First-principles data

* intermetallic ZrNi6Al [#123]: r2SCAN principal component of the electric field gradient at the zirconium site 1.05 ×10²¹ V/m², asymmetry parameter of the electric field gradient at Zr 0.00, modulus of the zirconium nuclear quadrupole coupling e²Qq/h 4.46 MHz, position of the highest-frequency peak in the zirconium NQR spectrum 1.34 MHz, principal component of the electric field gradient at the aluminum site -0.26 ×10²¹ V/m², asymmetry parameter of the electric field gradient at Al 0.00
* La5Zn2Sn5 [C2/m]: r2SCAN principal component of the electric field gradient at the zinc site 3.75 ×10²¹ V/m², asymmetry parameter of the electric field gradient at Zn 0.12, modulus of the zinc nuclear quadrupole coupling e²Qq/h 11.1 MHz, position of the highest-frequency peak in the zinc NQR spectrum 3.31 MHz